Computed values

According to PET-MAD-S 1.6 (machine-learned potential), InVC$_{2}$ (R3m) has a unit cell volume (hexagonal axes, 12 atoms) of 167.0 Å³.
According to PBEsol, ZnCdSn$_{3}$O$_{8}$ (Cm) has a conventional cell volume of 338.8 Å³ and a number of formula units Z of 2.
According to r2SCAN, Na$_{3}$HI$_{2}$ (Cmcm) has a volume of the conventional unit cell (Z = 4) of 697.7 Å³.
According to CHGNet 0.3.0+D3(BJ) (machine-learned potential), ordered Cd$_{0.4}$Zn$_{0.6}$O (R3m) has a unit cell volume (hexagonal axes, 30 atoms) of 415.6 Å³ and a volume per atom of 13.85 Å³.